DFT results

Within DFT-r2SCAN, B2CaIrO6 (space group R-3) is found to have a cell volume (hexagonal axes, Z = 3) of 318.0 Å³.